Calculated properties

- orthorhombic PbHg3S2Se2 (space group Cmm2, No. 35): DFT-r2SCAN conventional cell volume 460.0 Å³, number of atoms in the cell 16
- orthorhombic AlB3N2P2 (space group Pmm2, No. 25): PBE+D3(BJ) conventional cell volume (Z = 1) 101.3 Å³
- orthorhombic V2NbSi6 (space group C222, No. 21): DFT-PBEsol conventional cell volume 236.7 Å³, number of atoms in the cell 18
- orthorhombic Co3MnWTiGe3 (space group Pmn21, No. 31): DFT-r2SCAN conventional cell volume 259.6 Å³, number of formula units Z 2
- PtCuAl (space group P3m1): DFT-PBEsol conventional cell volume 41.55 Å³, number of atoms in the cell 3
- rhombohedral FePd2Co2 (space group R3m, No. 160): DFT-PBEsol conventional cell volume (hexagonal axes) 186.9 Å³, number of formula units Z 3, volume per atom 12.46 Å³
- orthorhombic RhNaKH5 (space group Pmm2, No. 25): DFT-r2SCAN conventional cell volume 211.5 Å³, number of formula units Z 2, volume per atom 13.22 Å³
- GaAlSb2 (space group R3m): PET-OMAD-S (machine-learned potential) conventional cell volume (hexagonal axes) 350.3 Å³, number of formula units Z 3, volume per atom 29.19 Å³
- orthorhombic Al2InAs3 (space group Imm2, No. 44): SevenNet-0+D3(BJ) (machine-learned potential) conventional cell volume (Z = 2) 293.7 Å³, volume per atom 24.48 Å³
- MnPS3 (space group C2/m): BLYP (remark: it relaxed far from the starting structure) conventional cell volume 832.2 Å³, number of atoms in the cell 20
- monoclinic TaMnO4 (space group C2/m, No. 12): DFT-PBE conventional cell volume (Z = 4) 314.8 Å³
- tetragonal Al3GaPd4La2 (space group P-4m2, No. 115): MS-PBEl conventional cell volume 196.1 Å³, number of formula units Z 1
- rhombohedral BiScO3 (bismuth scandium oxide) (space group R3c, No. 161): SevenNet-0 (machine-learned potential) conventional cell volume (hexagonal axes) 421.9 Å³, number of atoms in the cell 30
- cubic spinel trigermanium tetranitride: DFT-r2SCAN conventional cell volume 554.5 Å³, number of formula units Z 8
- hexagonal GaFe12Sc2Ge11 (space group P-6m2, No. 187): DFT-PBE conventional cell volume 355.4 Å³, number of formula units Z 1
- rhombohedral PbHgCl6 (space group R-3, No. 148): DFT-PBEsol conventional cell volume (hexagonal axes, Z = 3) 629.3 Å³
- trigonal Ge2Sc2Te5 (space group P-3m1, No. 164): rev-vdW-DF2 conventional cell volume (9 atoms) 263.1 Å³, volume per atom 29.23 Å³
- tetragonal VRuO4 (space group I41md, No. 109): DFT-r2SCAN conventional cell volume (Z = 4) 241.9 Å³
- trigonal ScAgS2 (space group P-3m1, No. 164): r2SCAN+rVV10 conventional cell volume (Z = 3) 229.2 Å³
- triclinic WFe2Cu2S5 (space group P-1, No. 2): r2SCAN+rVV10 conventional cell volume (Z = 8) 1370 Å³
- orthorhombic Sr4V2O21Se6 (space group Fdd2, No. 43): optB88-vdW conventional cell volume 3931 Å³, number of formula units Z 8
- layered antiperovskite Li7O2Br3: vdW-DF3-opt1 conventional cell volume 328.0 Å³, number of formula units Z 2
- rhombohedral GaCdSbTe (space group R3m, No. 160): r2SCAN+rVV10 conventional cell volume (hexagonal axes) 376.0 Å³, number of atoms in the cell 12
- Er3Fe2C3 (space group Pnma): DFT-r2SCAN conventional cell volume (32 atoms) 480.3 Å³
- tetragonal Ni2NpSi2 (space group I4/mmm, No. 139): DFT-HSE06 conventional cell volume 148.0 Å³, number of atoms in the cell 10
- trigonal Sn2CuAu (space group P-3m1, No. 164): PET-OMAD-S (machine-learned potential) conventional cell volume (4 atoms) 81.12 Å³
- Hf2C (space group P-3m1): DFT-PBEsol conventional cell volume 48.21 Å³, number of formula units Z 1, volume per atom 16.07 Å³
- orthorhombic RhRuZr2 (space group Amm2, No. 38): DFT-r2SCAN conventional cell volume 285.0 Å³, number of atoms in the cell 16
- OsO2 (space group P42/mnm): DFT-HSE06 conventional cell volume (Z = 2) 64.26 Å³
- trigonal CuAs (space group P-3m1, No. 164): DFT-PBEsol conventional cell volume 69.19 Å³, number of formula units Z 2
- NiS2 (space group Pnnm): PET-OMat-S (machine-learned potential) conventional cell volume 90.46 Å³, number of atoms in the cell 6
- tetragonal Tm3Sb (space group P42/n, No. 86): DFT-PBEsol conventional cell volume (32 atoms) 867.8 Å³